When RhCu2Br6 [R-3] is calculated with rVV10 (remark: another spin order may be lower), the total magnetic moment is 1.00 μB per formula unit.

When VCaSi2O6 [C2/c] is calculated with DFT-r2SCAN, the total magnetic moment is 0.00 μB per formula unit.

We ran DFT-HSE06 on AlCr2N [P6_3/mmc] (remark: another spin order may be lower) and found that its total magnetic moment is 5.77 μB per formula unit.

When PdTi11O24 [P2] is calculated with r2SCAN+U, the total magnetic moment is 0.00 μB per formula unit.

When Bi3In4Sb [Fm-3m] is calculated with r2SCAN+rVV10, the total magnetic moment is 0.00 μB per formula unit.

We ran DFT-HSE06 on VYOSe2 [C2/m] and found that its total magnetic moment is 2.0 μB per formula unit.

When Cu2TeSe3 [P6_3cm] is calculated with r2SCAN+rVV10, the total magnetic moment is 0.00 μB per formula unit.

When TiCoO3 [R-3] is calculated with r2SCAN+rVV10 (remark: other calculations of this phase find no net moment), the total magnetic moment is 3.0 μB per formula unit.

When Mn3Zr3SiAs2 [P-62m] is calculated with DFT-r2SCAN (remark: the magnetic order is undecided), the total magnetic moment is 8.49 μB per formula unit.

When HfLuN2 [I4_1/amd] is calculated with DFT-PBEsol, the total magnetic moment is 0.00 μB per formula unit.

We ran r2SCANh on YGa12Al3P16 [I-43m] and found that its total magnetic moment is 0.00 μB per formula unit.

We ran DFT-PBEsol on ThRu2B2 [Fddd] and found that its total magnetic moment is 0.00 μB per formula unit.